DFT results

Ba2YMnS5 in Cmc21
functional: r2SCAN+rVV10
cell volume: 930.2 Å³
number of atoms in the cell: 36

tetragonal CaPPt in No. 109
functional: r2SCAN+rVV10
cell volume (Z = 4): 231.8 Å³

tetragonal Br₄Cs₂Mn in No. 139
functional: r2SCAN+rVV10
remark: not the ground state
cell volume: 504.3 Å³
number of atoms in the cell: 14

orthorhombic Ca₃Cu₂O₅ in No. 71
functional: SevenNet-0 (machine-learned potential)
cell volume: 249.3 Å³
number of atoms in the cell: 20